1. orthorhombic PbO (lead oxide) in #39: r²SCAN+rVV10 gap slope with pressure -67.7 meV/GPa, calculated gap slope with log volume 1.88 eV, calculated least direct gap slope with log volume 2.81 eV, hydrostatic bulk modulus 27.8 GPa; vs observed: PbO (massicot, Pbcm): bulk modulus = 23 GPa (isothermal)